First-principles data

NiFe(CN2)2 [P-6m2]
functional: r2SCAN+rVV10
net magnetic moment: 0.00 μB/formula unit

HfWVIrO₈ [Pmmm, orthorhombic]
functional: PBE
remark: another spin order may be lower
net magnetic moment per f.u.: 1.45 μ_B

RbZnCrF6 [P312]
functional: PBEsol+SOC
remark: another spin order may be lower
magnetic moment: 3.00 μB per formula unit

GdYSc₂O₆ [Pmn2₁, orthorhombic]
functional: r²SCAN
remark: another spin order may be lower
magnetic moment: 7.0 μB/formula unit